r²SCAN+rVV10 gives Cmce Ba₂PdF₆(100)/P4̄m2 CdZnTe₂(001) [zincblende (100)] an interfacial work of separation of 0.94 J/m2, a shortest nearest-neighbour distance across the interface of 2.01 Å and a dipole-induced potential shift at the interface of -0.70 eV. r²SCAN predicts that B2 NiSi has a reflectance (λ = 450 nm) of 47 %, a reflectance (λ = 550 nm) of 67 %, a reflectance (λ = 633 nm) of 71 % and a reflectance (λ = 650 nm) of 72 %. r²SCAN+U and HSE06 predicts that monoclinic BaCaCoO₄ [P2₁/m, no. 11] (remark: has imaginary modes) has a high-frequency dielectric constant of 3.76, a n of 1.94, a Δn of 0.081, a sub-gap reflectivity R of 0.102, an αe of 12.7 Å³ per formula unit and a highest polar LO phonon frequency of 782 cm^-1. PET-MAD-S 1.6 (machine-learned potential) gives orthorhombic WTiSe₄ [Cmmm, no. 65] a volume of 22 Å³/atom. HSE06 gives hexagonal Ta₂Al [P6₃/mmc, no. 194] a volume of 17 Å³/atom. MACE-MPA-0 (machine-learned potential) predicts that orthorhombic CuAgNi₂Al₂ [Amm2, no. 38] (remark: doubtful: it relaxed to a cell whose proportions differ from the given one's by over 8%) has an E_f of -0.3 eV/atom. HSE06 + SOC predicts that mobile electrons in rhombohedral InAl₃(BO₃)₄ [R32, no. 155] has a (PF/τ)_max (300 K) of 3.1 ×10¹⁰ W/(m K² s), a (PF/τ)_max (600 K) of 8.2 ×10¹⁰ W/(m K² s) and a (PF/τ)_max (900 K) of 14 ×10¹⁰ W/(m K² s). HSE06 gives trigonal Ga₂HfSe₂S₂ [P3̄m1, no. 164] a computed band-gap energy of 1.2 eV. r²SCAN gives orthorhombic BaHfCuAs₃ [Cmcm, no. 63] an average QTAIM charge of Ba of 1.35 e, an average QTAIM charge of Hf of 1.86 e, an average QTAIM charge of Cu of 0.04 e and an average QTAIM charge of As of -1.08 e. r²SCAN+U gives tetragonal MgV₂O₄ [I4₁/a, no. 88] a total magnetic moment per atom of 0.0 μB/atom. r²SCAN+U+rVV10 gives Cu2PuBr6 [P21/c] an electric field gradient Vzz at Cu of 1.45 ×10²¹ V/m², a copper electric field gradient (EFG) asymmetry parameter of 0.91, an unsigned quadrupole coupling constant (QCC) of Cu of 7.71 MHz and a highest Cu NQR frequency of 4.35 MHz. Stillinger-Weber (force field) gives tetragonal Cd₅S₃Te₂ [I4̄m2, no. 119] (-0.75% [001] uniaxial strain) a lowest optical-branch frequency at the BZ center (negative for an imaginary mode) of 51.40 cm^-1. r²SCAN gives triclinic La₄Zr₃O₁₂ [P1, no. 1] (remark: signs depend on the cell's orientation) a Pockels coefficient r11 of 5.18 pm/V, a Pockels coefficient r13 of -3.86 pm/V, a Pockels coefficient r23 of -3.13 pm/V, a Pockels coefficient r21 of 2.30 pm/V, a Pockels coefficient r12 of 2.09 pm/V and a Pockels coefficient r31 of 1.93 pm/V. r²SCAN + SOC predicts that tetragonal Zn₄TeSe₂S [I4̄2m, no. 121] has a spin-orbit split-off energy of 0.44 eV, a hole-band spin splitting of 0.00 meV, a VB spin-splitting coefficient α of 0.05 eV Å and a conduction-electron spin splitting of 0.00 meV. r²SCAN+rVV10 with HSE06 band edges gives the P4̄m2 AlInP₂(112) [zincblende (110)]/R3̄m RbTbSe₂(101̄1) interface (remark: 4f levels left out) a barrier height for holes going from AlInP₂ to RbTbSe₂ of 0.42 eV and a barrier height for electrons going from RbTbSe₂ to AlInP₂ of 0.06 eV. r²SCAN gives trigonal Sr₃Ga₃Ge₂SbO₁₄ [P321, no. 150] (absolute temperature 300 K) an a-axis lattice thermal conductivity of a single 100 nm grain of 1.4 W/m·K, a lattice contribution to the thermal conductivity along b within one grain of size 100 nm of 1.4 W/m·K and a c-axis κph within one 100 nm crystallite of 2.0 W/m·K.